LiMoPO [Pmma], +1.2% biaxial strain in the (100) plane by PBEsol+DMFT -> largest lasting magnetic moment of any d shell in the paramagnetic regime 0.675 μB, max. instantaneous d moment 1.858 μB, ratio of the quasiparticle effective mass to the band mass 1.638
Hf₂PdAu [Fm3̄m] by PBEsol+DMFT -> largest lasting magnetic moment of any d shell in the paramagnetic regime 0.033 μB, max. instantaneous d moment 0.807 μB, ratio of the quasiparticle effective mass to the band mass 1.005
Ni4InSn2Sb [Pmm2] by PBEsol+DMFT -> largest lasting magnetic moment of any d shell in the paramagnetic regime 0.062 μB, max. instantaneous d moment 0.966 μB, ratio of the quasiparticle effective mass to the band mass 1.243
Fe₅Sn [P3̄m1] by PBEsol+DMFT -> largest lasting magnetic moment of any d shell in the paramagnetic regime 2.279 μB, max. instantaneous d moment 2.577 μB
NiZnSi [Imma], keeping the NiZnGa lattice by PBEsol+DMFT -> largest lasting magnetic moment of any d shell in the paramagnetic regime 0.043 μB, max. instantaneous d moment 0.943 μB, ratio of the quasiparticle effective mass to the band mass 1.109
CoAg₄Cu₃ [P3m1], -0.75% (101̄0) biaxial strain by PBEsol+DMFT -> largest lasting magnetic moment of any d shell in the paramagnetic regime 1.630 μB, max. instantaneous d moment 1.848 μB
SnFe3Ge2 [P6/mmm], -1.5% uniaxial strain along [11-20], other dimensions held by PBEsol+DMFT -> largest lasting magnetic moment of any d shell in the paramagnetic regime 1.234 μB, max. instantaneous d moment 2.025 μB, ratio of the quasiparticle effective mass to the band mass 2.890
PdPt₂Si₄ [R3̄m], -2.4% (0001) biaxial strain by PBEsol+DMFT -> largest lasting magnetic moment of any d shell in the paramagnetic regime 0.014 μB, max. instantaneous d moment 0.771 μB, ratio of the quasiparticle effective mass to the band mass 1.005
TiNbWAl [P4mm], (110) surface, 11.5 Å film by PBEsol+DMFT -> largest lasting magnetic moment of any d shell in the paramagnetic regime 0.171 μB, max. instantaneous d moment 1.771 μB, ratio of the quasiparticle effective mass to the band mass 1.099
MnPd₂Ga [I4/mmm] by PBEsol+DMFT -> largest lasting magnetic moment of any d shell in the paramagnetic regime 3.870 μB, max. instantaneous d moment 3.965 μB
Ca₄ZnCuO₆ [C2/m] by PBEsol+DMFT -> largest lasting magnetic moment of any d shell in the paramagnetic regime 0.769 μB, max. instantaneous d moment 0.914 μB
La2NiO4 [Cmce] by PBEsol+DMFT -> largest lasting magnetic moment of any d shell in the paramagnetic regime 1.801 μB, max. instantaneous d moment 1.862 μB
cubic perovskite BaNbO3 [Pm-3m] by PBEsol+DMFT -> largest lasting magnetic moment of any d shell in the paramagnetic regime 0.197 μB, max. instantaneous d moment 1.488 μB
Nb2Co2Al [C2/m] by PBEsol+DMFT -> largest lasting magnetic moment of any d shell in the paramagnetic regime 0.135 μB, max. instantaneous d moment 1.742 μB, ratio of the quasiparticle effective mass to the band mass 1.227
GdFeC₂(010) [Amm2], thickness t = 13.5 Å by PBEsol+DMFT -> largest lasting magnetic moment of any d shell in the paramagnetic regime 1.899 μB, max. instantaneous d moment 2.328 μB
MnCo₃Pt₇Ni₅ [Imm2], platinum-site aluminum (site 4 of 7), dopant: Al, 14.3% by PBEsol+DMFT -> largest lasting magnetic moment of any d shell in the paramagnetic regime 3.248 μB, max. instantaneous d moment 3.471 μB
Hf₄VC₂N₃ [I4mm] by PBEsol+DMFT -> largest lasting magnetic moment of any d shell in the paramagnetic regime 0.390 μB, max. instantaneous d moment 1.801 μB, ratio of the quasiparticle effective mass to the band mass 1.209
SrMoF₆ [P312] by PBEsol+DMFT -> largest lasting magnetic moment of any d shell in the paramagnetic regime 1.876 μB, max. instantaneous d moment 2.096 μB
Sc₂FeCo₃ [R3̄m] by PBEsol+DMFT -> largest lasting magnetic moment of any d shell in the paramagnetic regime 1.224 μB, max. instantaneous d moment 2.070 μB, ratio of the quasiparticle effective mass to the band mass 2.132
IrNiPd4 [Amm2], -0.75% biaxial strain in the (001) plane by PBEsol+DMFT -> largest lasting magnetic moment of any d shell in the paramagnetic regime 0.761 μB, max. instantaneous d moment 1.035 μB
HfV₂S₃Se₃ [P3m1], keeping the HfSn₂S₃Se₃ lattice by PBEsol+DMFT -> largest lasting magnetic moment of any d shell in the paramagnetic regime 1.321 μB, max. instantaneous d moment 2.077 μB, ratio of the quasiparticle effective mass to the band mass 2.426
full-Heusler Co₂FeAl, cobalt-site iridium, 1/16 substitution by PBEsol+DMFT -> largest lasting magnetic moment of any d shell in the paramagnetic regime 2.581 μB, max. instantaneous d moment 2.790 μB
FePtNi [P4mm] by PBEsol+DMFT -> largest lasting magnetic moment of any d shell in the paramagnetic regime 2.483 μB, max. instantaneous d moment 2.747 μB
O1-NiO₂, uniaxial strain ∥ [11̄00]: -0.8% by PBEsol+DMFT -> largest lasting magnetic moment of any d shell in the paramagnetic regime 0.040 μB, max. instantaneous d moment 1.190 μB